{"compound": "tetragonal Pt2SrAs2", "space_group": "No. 129", "method": "r²SCAN", "perceptual lightness L*": 74, "CIELAB a* (+ red, − green)": 2, "CIELAB yellow-blue coordinate b*": 12, "C* (CIELAB color)": 12}
{"compound": "TiPdAu4", "space_group": "C2/m", "method": "r²SCAN", "compression modulus [GPa]": 170}
{"compound": "trigonal MgCa2O3", "space_group": "No. 164", "method": "SevenNet-0 (machine-learned potential)", "G_Hill [GPa]": 67.90, "isotropic Young's modulus in the Voigt–Reuss–Hill (VRH) scheme [GPa]": 170.8, "elastic modulus C11 [GPa]": 202.8, "elastic modulus C12 [GPa]": 78.76, "elastic modulus C13 [GPa]": 65.95, "elastic modulus C33 [GPa]": 233.1}
{"compound": "triclinic Cr3Sr5F19", "space_group": "No. 1", "method": "r2SCAN+U", "energy above the ground-state hull [meV atom⁻¹]": 4, "ρ [g/cm^3]": 4.29}